formula  space group  system  functional  result
monoclinic Sr2La2CoFeO8  Pm  -  r2SCAN+U  spacing between the uppermost valence band and the next one of like spin 0.68 eV
hexagonal Li2O (10-12)  P-62m  -  DFT (r2SCAN)  surface energy 0.87 J/m2
CaLa5Au6  Immm  -  DFT (r2SCAN)  unscreened Drude plasma energy 4.09 eV; smallest principal value of unscreened ħω_p 3.88 eV; lowest volume plasmon energy Ep 10.60 eV; localized surface plasmon resonance quality factor −ε1/ε2 at 633 nm 0.48; solar-weighted absorptance of an optically thick sample 37 %; visible light transmission (VLT) through a 10 nm film 40 %
orthorhombic PrBS3  Pna2_1  -  DFT (r2SCAN)  modulus of rigidity 25.5 GPa; elastic modulus 66.9 GPa; Poisson's coefficient ν 0.31; theoretical density 3.95 g/cm3; bulk modulus (K) 58.7 GPa; universal elastic anisotropy index 1.2
LaSeF  P-6m2  electrons  r2SCAN+SOC  Seebeck coefficient (1e+18 cm⁻³ doping, 900 K) -526 μV K⁻¹; Seebeck coefficient (1e+19 cm⁻³ doping, 900 K) -330 μV K⁻¹; Seebeck coefficient (1e+20 cm⁻³ doping, 900 K) -152 μV K⁻¹
rhombohedral PbCdF6  R-3  -  DFT (r2SCAN)  electron effective mass 0.64 m₀
tetragonal CaIr2Ge2  P4/nmm  -  DFT (r2SCAN)  calculated band gap with SOC 0.00 eV
rhombohedral Zr3NbN4  R-3m  -  DFT (r2SCAN)  closest Nb–N contact distance 2.24 Å; closest Zr–N contact distance 2.26 Å